With r²SCAN+rVV10, we obtain for CaGaSnH in P3m1 a mean electron mass of 0.30 electron masses. With PW91, we obtain for zincblende aluminum monophosphide a mean electron mass of 0.33 electron masses. With GGA-PBEsol, we obtain for cubic potassium metatantalate in Pm-3m, cubic (ε_biax = -2.4% in the (001) plane) a mean electron mass of 0.37 electron masses. As measured, unstrained KTaO3 (perovskite, Pm-3m) has an electron mass of 0.8 m_e (density-of-states, Seebeck coefficient). With GGA-PBEsol, we obtain for trigonal Al6P5N in P31m, trigonal a mean electron mass of 0.38 electron masses. Calculations on hexagonal Mo3WSe2S6 in P-6m2, hexagonal with r²SCAN+D4 yield a mean electron mass of 0.67 electron masses. With rev-vdW-DF2, we obtain for hafnium zirconate in P-4m2, tetragonal a mean electron mass of 0.89 electron masses. Calculations on InAl2P2Sb in I-4m2 with LDA (remark: doubtful) yield a mean electron mass of 0.37 electron masses. With BLYP, we obtain for cubic dimagnesium silicate in Fd-3m, cubic (at 2.5 gigapascals) a mean electron mass of 0.41 electron masses. Calculations on monoclinic W4S3Se5 in Cm, monoclinic (ε_biax = -1.5% in the (100) plane) with GFN1-xTB (tight binding) (remark: doubtful) yield a mean electron mass of 0.53 electron masses. With GGA-PBEsol, we obtain for tetragonal potassium acid fluoride a mean electron mass of 0.56 electron masses. With r²SCAN, we obtain for tetragonal WMoCa2O8 in I-4, tetragonal (remark: doubtful) a mean electron mass of 4.47 electron masses. Calculations on rock-salt BaTe in Fm-3m (-1% biaxial strain in the (110) plane) with LDA (remark: doubtful) yield a mean electron mass of 0.34 electron masses. With PBE+D3(BJ), we obtain for T2-Al2MgC2 (ε_biax = -0.8% in the (11-20) plane) a mean electron mass of 0.37 electron masses. With r²SCAN, we obtain for scheelite-type lead molybdenum oxide a mean electron mass of 1.15 electron masses. Calculations on Ba2Mg4BiAs3 in Cm with GGA-PBEsol (remark: doubtful) yield a mean electron mass of 0.34 electron masses. With LAK, we obtain for orthorhombic Cd2Mg2SSeTe2 in Pmm2, orthorhombic a mean electron mass of 0.20 electron masses.